Cl$_{4}$F$_{2}$Rb$_{2}$V [C2/m] / DFT-PBEsol (remark: other calculations of this phase find no net moment) / net moment: 1.00 μB/formula unit
BiS$_{2}$Ti [R-3m] / DFT (r2SCAN) / total magnetic moment per formula unit: 0.00 μB
Ba$_{4}$Fe$_{3}$O$_{10}$ [Cmce] / r2SCAN+U / total spin moment per formula unit: 6.00 μB
InNb$_{8}$P$_{4}$Se$_{8}$ [P-6m2] / r2SCAN+rVV10 / net moment: 0.00 μB/formula unit
CrNb$_{5}$PdRu [Pmm2] / DFT-PBEsol (remark: another spin order may be lower) / total magnetic moment per formula unit: 1.19 μB
CaO$_{4}$Ru [Pbcn] / DFT (r2SCAN) / magnetic moment: 0.00 μB per formula unit
Cd$_{5}$O$_{12}$V$_{4}$ [C2/c] / hybrid DFT (HSE06) (remark: another spin order may be lower) / total spin moment: 6.00 μB per formula unit
F$_{3}$KPd [Fd-3m] / DFT (r2SCAN) / magnetic moment: 0.00 μB/formula unit
FeIrMgO$_{6}$ [P-31c] / r2SCAN+U / total spin moment: 3.02 μB per formula unit
Mg4Pt2GaGe [P-4m2] / DFT (r2SCAN) / net magnetic moment: 0.00 μB/formula unit
As$_{32}$Be$_{16}$CoGe$_{8}$Sn$_{7}$ [P-4] / DFT (r2SCAN) / total magnetic moment per formula unit: 0.00 μB
ferberite (FeWO4) [P2/c] / r2SCAN+U / magnetic moment: 0.00 μB per formula unit
VClBr3 [Pmn21] / DFT (LDA) (remark: another spin order may be lower) / net magnetic moment: 1.0 μB per formula unit
Fe2Co3PdPt [Cm] / AM05 (remark: another spin order may be lower) / net magnetic moment: 11.14 μB/formula unit
CsO$_{8}$V$_{2}$W [P-3m1] / r2SCAN+U / total magnetic moment per formula unit: 1.00 μB
CrO$_{3}$Pb [Pm-3m] / DFT (r2SCAN) / total magnetic moment per formula unit: 2.0 μB
Br$_{6}$K$_{3}$Ru [P2$_{1}$/c] / r2SCAN+rVV10 / magnetic moment: 0.00 μB per formula unit
Mo24N13 [Pm] / DFT (r2SCAN) / total magnetic moment per formula unit: 0.00 μB
CsPd$_{2}$Sb [Pmmn] / r2SCAN+rVV10 / magnetic moment: 0.00 μB per formula unit
magnesium aluminum oxide [R3m] / hybrid DFT (HSE06) / total magnetic moment: 0.00 μB per formula unit
InKMg$_{2}$P [P4/nmm] / r2SCAN+rVV10 / total spin moment per formula unit: 0.00 μB
S$_{5}$TeVW$_{2}$ [P3m1] / HSE06+D3(BJ) (remark: another spin order may be lower) / magnetic moment: 1.01 μB/formula unit
Zn2(BO3)(OH) [P21] / DFT (r2SCAN) / total spin moment: 0.00 μB/formula unit
thallium bismuth diselenide [R3m] / r2SCAN+rVV10 / net magnetic moment: 0.00 μB per formula unit
CdCuZr$_{8}$ [P4/mmm] / r2SCAN+rVV10 / net moment per formula unit: 0.00 μB
AcPd$_{3}$ [Pm-3m] / DFT (r2SCAN) / total magnetic moment per formula unit: 0.00 μB
Mn$_{2}$Sb$_{3}$V [P6$_{3}$22] / DFT (r2SCAN) / magnetic moment: 9.79 μB per formula unit
H$_{2}$LuO$_{2}$Sc [P-4m2] / DFT (r2SCAN) / net magnetic moment: 0.00 μB per formula unit
Sr3GaGe3 [Imm2] / DFT (r2SCAN) / total spin moment per formula unit: 0.00 μB
Cl$_{4}$LuNa [P2/c] / r2SCAN+rVV10 / magnetic moment per formula unit: 0.00 μB
CdHfLi$_{2}$MgO$_{5}$ [Cm] / DFT (r2SCAN) / total magnetic moment per formula unit: 0.00 μB
lutetium oxysulphate [I-42m] / DFT (r2SCAN) / total magnetic moment: 0.00 μB per formula unit